Within LDA, alpha-FeSi$_{2}$ is found to have a density of states N(E) averaged over approximately E$_{F}$ ± 0.4 eV of 0.427 states/eV per atom.
C15 TaCo$_{2}$ (No. 227) was studied in LDA, where its density of states N(E) averaged over approximately E$_{F}$ ± 0.4 eV equals 1.518 states/eV per atom and its largest local magnetic moment (spin contribution) equals 0.000 Bohr magnetons.
ScPt2Ag (P4/mmm) was studied in HSE06, where its density of states N(E) averaged over approximately E$_{F}$ ± 0.4 eV equals 0.152 states/eV per atom.
monoclinic Sr$_{2}$CaPd$_{3}$Si$_{6}$ (No. 12) was studied in r2SCAN, where its density of states N(E) averaged over approximately E$_{F}$ ± 0.4 eV equals 0.274 states/eV per atom.
Within vdW-DF3-opt2, monoclinic LaRhSn$_{2}$ (No. 12) is found to have a density of states N(E) averaged over approximately E$_{F}$ ± 0.4 eV of 0.506 states/eV per atom.
Within HSE06, cubic Sc$_{3}$SiO (No. 221) is found to have a density of states N(E) averaged over approximately E$_{F}$ ± 0.4 eV of 0.723 states/eV per atom and an ω$_{max}$(Γ) of the simulation cell of 529.6 cm-1.
orthorhombic Sc$_{3}$Hf$_{2}$NbIr$_{6}$ (No. 65) was studied in r2SCAN+SOC, where its density of states N(E) averaged over approximately E$_{F}$ ± 0.4 eV equals 0.621 states/eV per atom.
orthorhombic SnSTe (No. 39) was studied in r2SCAN+rVV10 (remark: doubtful: a label or description may not fit the structure that was computed), where its density of states N(E) averaged over approximately E$_{F}$ ± 0.4 eV equals 0.258 states/eV per atom.
Within HSE06, TlAuSe (C2/m) (remark: doubtful: the average over energy may be far from the value at the Fermi level itself, and can even change the other way) is found to have a density of states N(E) averaged over approximately E$_{F}$ ± 0.4 eV of 0.056 states/eV per atom.
Within HSE06, Pb on the Ge site (Pb$_{\mathrm{Ge}}$) in D019 Fe$_{3}$Ge (1 in every 6 substituted) (remark: doubtful: the cells may differ in a second way, such as a distortion that only some of them made, so their differences needn't come from the stated change) is found to have a density of states N(E) averaged over approximately E$_{F}$ ± 0.4 eV of 0.343 states/eV per atom, a spin polarisation in the vicinity of the Fermi level of -31.29 %, a total spin magnetic moment of the cell of 52.63 Bohr magnetons and a largest local magnetic moment (spin contribution) of 3.110 Bohr magnetons.
Nb on the Zr site (Nb$_{\mathrm{Zr}}$) (site 3 of 3) in tetragonal Zr$_{5}$Ti$_{3}$N$_{8}$ (No. 123) (Nb doping level: 5%) was studied in r2SCAN, where its density of states N(E) averaged over approximately E$_{F}$ ± 0.4 eV equals 0.383 states/eV per atom.
trigonal TaW$_{4}$MoP$_{6}$ (No. 156) was studied in PBEsol, where its density of states N(E) averaged over approximately E$_{F}$ ± 0.4 eV equals 0.796 states/eV per atom.